Simulation summary

We ran r²SCAN+rVV10 on cesium magnesium iodide (CsMgI$_{3}$) (space group P6$_{3}$/mmc) and found that its volume per atom is 40.1 Å3/atom.
When CuPt$_{3}$Ba$_{8}$ (space group R-3m) is calculated with r²SCAN+rVV10, the absorption cross section per unit volume of a small sphere in water from 400 to 700 nm is 37 μm²/μm³ and the absorption cross section per unit volume of a small sphere in water from 700 to 1350 nm is 10 μm²/μm³.
We ran r²SCAN+rVV10 on SbAsSe$_{4}$ (space group P2$_{1}$) and found that its volumetric mass density is 5.25 g cm⁻³, its signed distance to the hull of all other phases (positive above) is 12 meV atom⁻¹ and its atomisation energy per atom is 2.94 eV per atom.
When CoTi2S4 (space group C2/m) is calculated with PBEsol+DMFT, the largest screened d-shell local moment in the paramagnetic phase is 0.637 μ_B, the largest unscreened (instantaneous) d-shell local moment is 1.536 μ_B and the ratio of the quasiparticle effective mass to the band mass is 1.777.
When a B interstitial defect in Hf$_{2}$ScN$_{3}$ (space group P-3m1) is calculated with r2SCAN meta-GGA, the change in total magnetization of the cell upon insertion of one B atom is 0.00 μ_B.
We ran r²SCAN + spin-orbit coupling on Cu$_{2}$Sr$_{2}$O$_{5}$ (space group Pbam) (remark: The undoped crystal's own electrons and holes change the coefficient by 10 μV/K or more up to 10²¹ per cm³ at 300 K, up to 10²¹ at 600 K and up to 10²¹ at 900 K, and the second set's often at heavier doping and lower temperature too. Those values, of which some even have their sign reversed, hang on the overlap, and on giving electrons and holes the same relaxation time. r2SCAN can close a real gap) and found that its intrinsic c-axis thermopower at room temperature is -34 μV/K, its intrinsic c-axis thermopower at 600 K is -47 μV/K and its intrinsic c-axis thermopower at 900 K is -54 μV/K.
When electron carriers in MgSr$_{2}$AsP (space group Cmc2$_{1}$) is calculated with HSE06 + spin-orbit coupling, the Seebeck coefficient at 600 K and a carrier concentration of 1e+18 cm⁻³ is -504 μV/K, the Seebeck coefficient at 600 K and a carrier concentration of 1e+19 cm⁻³ is -310 μV/K, the Seebeck coefficient at 600 K and a carrier concentration of 1e+20 cm⁻³ is -143 μV/K and the Seebeck coefficient at 600 K and a carrier concentration of 1e+21 cm⁻³ is -63 μV/K.
We ran r2SCAN meta-GGA on Pd$_{4}$Sr$_{2}$Sb$_{3}$P (space group P-4m2) and found that its absorption cross section per unit volume of a small sphere in water from 400 to 700 nm is 32 μm²/μm³ and its absorption cross section per unit volume of a small sphere in water from 700 to 1350 nm is 5.6 μm²/μm³.
We ran r2SCAN meta-GGA on Ba2PtIn (space group Amm2) and found that its average Bader volume of Ba is 32.3 Å^3, its average Bader volume of Pt is 39.5 Å^3 and its average Bader volume of In is 37.0 Å^3.
When OsRuSrP$_{2}$ (space group I-4m2) is calculated with r2SCAN meta-GGA, the electric field gradient V$_{zz}$ at Sr is -4.79 ×10²¹ V/m², the EFG asymmetry parameter η at the Sr site is 0.00, the magnitude of the Sr quadrupole coupling constant is 35.4 MHz, the highest Sr NQR frequency is 5.89 MHz, the electric field gradient V$_{zz}$ at Ru is 6.75 ×10²¹ V/m² and the EFG asymmetry parameter η at the Ru site is 0.00.
When AmCs$_{8}$O$_{6}$ (space group R-3) is calculated with r²SCAN+rVV10 shifted to the HSE06 gap, the RI at 589 nm (polarization ⊥ c) is 2.14 and the n (E ∥ c, λ = 589 nm) is 2.06.
We ran r2SCAN meta-GGA on CaMgPt2Al2 (space group P-3m1) and found that its luminous transmittance T$_{lum}$ for a 10 nm thin film is 40 %, its hyperbolic spectral bandwidth Δ(ħω) is 0.00 eV and its ⟨ε$_{2}$^inter⟩ (800–2500 nm) is 24.
We ran r2SCAN meta-GGA on nickel(II) orthosilicate (Ni$_{2}$SiO$_{4}$) (space group Fd-3m) and found that its volumetric mass density is 5.35 g cm⁻³, its signed distance to the hull of all other phases (positive above) is 4 meV atom⁻¹ and its atomisation energy per atom is 5.58 eV per atom. In the lab, Ni2SiO4 (Fd-3m) shows a density of 5.348 g/cm³ (γ (spinel), 296 K, X-ray diffraction).
We ran r2SCAN meta-GGA on Ni$_{2}$BaS$_{3}$ (space group Cmcm) and found that its E$_{hull}$ is 66 meV atom⁻¹, its atomisation energy per atom is 4.44 eV per atom and its volumetric mass density is 4.65 g cm⁻³.
When cubic lutetium pyrogermanate is calculated with DD-r²SCANH with spin-orbit coupling, the DD-r²SCANH direct–fundamental gap difference E$_{g}$,dir − E$_{g}$ is 0.20 eV.
We ran r2SCAN meta-GGA on Co$_{6}$TiGe$_{6}$ (space group P6/mmm) (remark: the magnetic order is undecided) and found that its maximum local moment m$_{max}$ is 0.57 μ_B, its μ_0M_s is 0.00 T, its absolute DOS spin polarization at E$_{F}$ is 0.00 % and its E(lowest non-FM order) − E(FM) is -2 meV per magnetic atom.